Computed values

monoclinic Sc4SiAsTe2 (P2/m, no. 10) was studied in r2SCAN, where its mean Bader charge (Sc) equals 1.61 e, its mean Bader charge (Si) equals -1.99 e, its mean Bader charge (As) equals -1.82 e and its mean Bader charge (Te) equals -1.31 e.

Within r2SCAN+U, monoclinic Cs2VOF4·H2O (C2/c, no. 15) is found to have an electrons per atom (filled shells, H 1s) of 0.3, a band centre from the valence band top (filled shells, H 1s) of -8.64 eV, an electrons per atom (filled shells, F 2p) of 5.7 and a band centre from the valence band top (filled shells, F 2p) of -4.22 eV.

Within r2SCAN, MgPd14Sn (P4/mmm) (remark: metallic, and in good metals electrons carry most of the heat) is found to have a bulk over shear modulus of 3.67, a longitudinal sound speed of 4.58 km/s, a transverse sound speed of 2.05 km/s, a mean sound speed of 2.31 km/s, a Debye temperature of 277 K and a minimum lattice thermal conductivity of 0.79 W/(m K).

orthorhombic Mg5Ir2Cu (Pbam, no. 55) was studied in r2SCAN, where its electrons per atom (filled shells, Ir 5d) equals 8.7, its band centre from the Fermi level (filled shells, Ir 5d) equals -2.17 eV, its electrons per atom (filled shells, Cu 3d) equals 9.9 and its band centre from the Fermi level (filled shells, Cu 3d) equals -3.26 eV.

Gd substituting for La in BaLaNO (R3m) (1 in 7) was studied in PBEsol, where its lattice constant a equals 3.752 Å, its lattice constant c equals 18.81 Å, its mean distance from the doped site to its 6 nearest neighbours equals 2.493 Å and its change in volume per atom equals -1.346 %.

Within r2SCAN, hexagonal YHfPd4Al2 (P-6m2, no. 187) is found to have an electrons per atom (filled shells, Al 3p) of 2.2 and a band centre from the Fermi level (filled shells, Al 3p) of -3.02 eV.

monoclinic Li4Nb4SO7 (Cm, no. 8) (+2.25% equibiaxial strain in (001)) was studied in r2SCAN, where its volume equals 11 Å³/atom.

Within r2SCAN+U+rVV10, hexagonal Cs3Cr2Cl9 (P63/mmc, no. 194) is found to have an electron mass (in the ab plane) of 5.0 m_e.

rhombohedral Eu6SeO12 (R-3, no. 148) was studied in HSE06, where its calculated band gap equals 3.1 eV.

a (001)-oriented monoclinic Y2MgVO6 surface (P21/c, no. 14) (2 O termination above MgV, from the bulk band edges) was studied in HSE06, where its surface ionization energy equals 6.0 eV.

O vacancy in Ca4P6O19 (P-1) (site 2i at 0.18 0.97 0.44) was studied in r2SCAN with HSE06 band edges (remark: further charges may be stable), where its emission width at 300 K (electron capture at charge +1) equals 0.96 eV.

A Co interstitial in beta-SiC was studied in r2SCAN with HSE06 band edges, where its unpaired electrons (charge +3) equals 0.00, its unpaired electrons (charge +1) equals 2, its unpaired electrons (charge 0) equals 1 and its unpaired electrons (charge -1) equals 0.00.

Within r2SCAN+rVV10, monoclinic PuS2Cl2 (C2/m, no. 12) is found to have a sizes of spin moments (with spin-orbit coupling, Pu) of 3.90 μB.

Within r2SCAN, hexagonal CeCuGe (P63/mmc, no. 194) is found to have a mean Bader charge (Ce) of 1.54 e, a mean Bader charge (Cu) of -0.40 e and a mean Bader charge (Ge) of -1.14 e.

cubic SrLaCrGeO6 (F-43m, no. 216) was studied in a learned potential, on slabs that it relaxed and DFT didn't, where its mean surface energy of the equilibrium shape, from slabs that a learned potential relaxed and DFT didn't equals 1.67 J/m², its share of the equilibrium shape on its main form of face, from slabs that a learned potential relaxed and DFT didn't equals 47 %, its flatness of the equilibrium shape, from slabs that a learned potential relaxed and DFT didn't equals 1, its elongation of the equilibrium shape, from slabs that a learned potential relaxed and DFT didn't equals 1 and its sphericity of the equilibrium shape, from slabs that a learned potential relaxed and DFT didn't equals 0.98.

Within r2SCAN+rVV10, La4MnSe7 (Cm) is found to have an energy above hull of 69 meV/atom, a cohesive energy of 5.32 eV/atom and a density of 5.76 g/cm³.

Within r2SCAN, cubic Hf3PbN (Pm-3m, no. 221) is found to have a calculated band gap of 0.0 eV.

Within r2SCAN, Sr4CaS5 (I4/mmm) is found to have a volume of 27 Å³/atom.

trigonal BaLaPd2P2 (P-3m1, no. 164) (-3.6% biaxial (0001) strain at constant perpendicular cell length) was studied in r2SCAN, where its density of states within about 0.2 eV of the Fermi level equals 0.246 states/eV per atom, its energy relative to the unstrained cell equals 50.16 meV/atom and its mean in-plane stress, positive in tension equals -10.52 GPa.

A Cl interstitial in amorphous O-Te (33.3 at.% Te, balance O) (mean across sites) was studied in r2SCAN (remark: the same calculation in HSE06 failed its lab check; a learned potential made the glass), where its transition level above valence band (+1/0) equals 1.43 eV, its transition level above valence band (0/-1) equals 0.23 eV and its transition level above valence band (+1/-1) equals 0.83 eV.

rhombohedral Pt3Au2 (R-3m, no. 166) was studied in r2SCAN, where its interband ε2 (3 eV) equals 10 and its interband ε2 (5 eV) equals 5.0.

Within HSE06, tetragonal Rb2MoOF5 (I4mm, no. 107) is found to have a sizes of the largest moments within atomic spheres (Mo) of 0.45 μB.

rhombohedral Tb7NiI12 (R-3, no. 148) was studied in r2SCAN, where its bulk modulus equals 20 GPa.

Within r2SCAN, Sr3WN3 (Cmcm) is found to have a states at the Fermi level per eV per atom of its element (Sr 4d) of 0.49, a states at the Fermi level per eV per atom of its element (W 5d) of 0.48 and a states at the Fermi level per eV per atom of its element (N 2p) of 0.077.